First-principles data

We ran PBE+U on CdBeF4 (Cmmm, orthorhombic) and found that its unit cell volume (12 atoms) is 140.1 Å³. We ran PET-OMat-S (machine-learned potential) on IrPtCo6Ni2 (Pm, monoclinic) and found that its conventional cell volume is 120.0 Å³, its number of formula units Z is 1 and its volume per atom is 12.00 Å³. We ran GGA-PBEsol on CaSc2Ge2 (P4mm) and found that its unit cell volume (5 atoms) is 147.0 Å³. When VRuRhPt (Pmmm, orthorhombic) is calculated with r2SCAN+SOC, the unit-cell volume is 54.96 Å³, the number of atoms in the cell is 4 and the volume per atom is 13.74 Å³. When Cd3Hg3S2Te4 (P3m1, trigonal) is calculated with Stillinger-Weber (force field), the unit cell volume (Z = 1) is 367.4 Å³ and the volume per atom is 30.62 Å³. When Hg2SeTe (P3m1, trigonal) is calculated with Stillinger-Weber (force field), the volume of the unit cell is 123.4 Å³, the number of formula units Z is 1 and the volume per atom is 30.84 Å³. When Ac2ThSnS3 (Cc, monoclinic) is calculated with r2SCAN+rVV10, the conventional cell volume (Z = 4) is 764.1 Å³. We ran r2SCAN+rVV10 on KPdI4 (Pmmm, orthorhombic) and found that its unit cell volume is 257.6 Å³ and its number of formula units Z is 1. We ran GGA-PBEsol on Hf4NbN5 (I4/mmm, tetragonal) and found that its volume of the conventional unit cell is 223.3 Å³, its number of atoms in the cell is 20 and its volume per atom is 11.16 Å³. When Pb6S5Te (P2/m) is calculated with r²SCAN, the volume of the conventional unit cell (Z = 1) is 335.4 Å³. When alpha-MnAs (P63/mmc) is calculated with HSEsol, the unit cell volume is 71.88 Å³ and the number of formula units Z is 2. When Nb2Ag (Fmmm, orthorhombic) is calculated with r2SCAN+rVV10, the conventional cell volume (Z = 4) is 212.2 Å³.